Calculated properties

At the DFT-r2SCAN level, La2Ni4Ga3 [Cmce] shows an E_f of -0.47 eV/atom.
According to r2SCAN+rVV10, R-3m GeSb2Te4(0001) on R-3m Bi2Te2S(0001) has a W_sep of 0.32 J/m² and a shortest interatomic distance across the interface of 3.91 angstrom.